Simulation summary

LaBiOSe₂ (No. 129); HSE06 + SOC; minimum electron effective mass m*e,min over all directions: 0.092 m_0; electron effective mass mn* (density of states): 0.88 m_0; CB effective density of states at room temperature: 2.1e+19 cm^-3; hole eff. mass: 0.25 m_0; effective mass of holes mh along the lowest-mass direction: 0.17 m_0; hole DOS effective mass: 1.5 m_0